Computed values

formula, symmetry, system, method, result
rhombohedral Ti3ScN4, R-3m, "double counting: following, bands: r2scan, kelvin: 600", r2SCAN+DMFT at 600 K, relative DMFT spectral weight of the magnetic ions at the poorer gap edge (taken as 0 for no gap or a gap set by a wide band) 0.00 %
L12 Fe3Ga, Pm-3m, "double counting: fixed, bands: pbesol, kelvin: 600", PBEsol+DMFT at 600 K with a fixed double counting, relative DMFT spectral weight of the magnetic ions at the poorer gap edge (taken as 0 for no gap or a gap set by a wide band) 0.00 %; mean persistent Fe moment (DMFT) 1.75 μB
tetragonal Ni2Co3Fe5, P4/mmm, -, PBEsol+DMFT at 600 K with a fixed double counting, relative DMFT spectral weight of the magnetic ions at the poorer gap edge (taken as 0 for no gap or a gap set by a wide band) 0.00 %; mean persistent Fe moment (DMFT) 2.42 μB
ScPd4Al3, R-3m, -, PBEsol+DMFT at 600 K with a fixed double counting, relative DMFT spectral weight of the magnetic ions at the poorer gap edge (taken as 0 for no gap or a gap set by a wide band) 0.00 %
orthorhombic VB2O4, Pccn, -, r2SCAN+DMFT at 600 K, relative DMFT spectral weight of the magnetic ions at the poorer gap edge (taken as 0 for no gap or a gap set by a wide band) 91 %
O3-type Ni2BiNa3O6, -, "double counting: following, bands: r2scan, kelvin: 600", r2SCAN+DMFT at 600 K, relative DMFT spectral weight of the magnetic ions at the poorer gap edge (taken as 0 for no gap or a gap set by a wide band) 1 %
orthorhombic Pd2Mg, Pnma, -, r2SCAN+DMFT at 600 K with a fixed double counting, relative DMFT spectral weight of the magnetic ions at the poorer gap edge (taken as 0 for no gap or a gap set by a wide band) 0.00 %
orthorhombic PbPd9, Cmmm, "u: 4.5, double counting: fixed, bands: r2scan, kelvin: 600", r2SCAN+DMFT at 600 K with U = 4.5 eV and a fixed double counting, relative DMFT spectral weight of the magnetic ions at the poorer gap edge (taken as 0 for no gap or a gap set by a wide band) 0.00 %